Simulation summary

| crystal | space group | system | theory | result |
|---|---|---|---|---|
| P-3m1 SrMg2Sb2(0001) on F-43m LiZnP(110) | - | - | r2SCAN+rVV10 | work of separation per unit area 0.846 J/m2; minimum interfacial distance 2.52 Å; potential step due to the interface dipole -0.250 eV |
| LuTi2Ga4 | I4/mmm, No. 139 | uniaxial strain ε = +2.4% along [001] | HSE06 | min. optical phonon freq. at Γ (imag. as negative) 71.62 1/cm |
| C14H13N3 | P-1 | - | HSE06 | theoretical VBM–CBM gap 3.26 eV |
| Ni2HfSnO6 | R3, No. 146 | - | r2SCAN+U | Hf-site Vzz 7.18 ×10²¹ V/m²; asymmetry parameter η of the Hf EFG tensor 0.00; absolute value of eQV_zz/h at the hafnium nucleus 585 MHz; highest zero-field quadrupole resonance frequency of the Hf nuclei 125 MHz; Sn-site Vzz 2.66 ×10²¹ V/m²; asymmetry parameter η of the Sn EFG tensor 0.00 |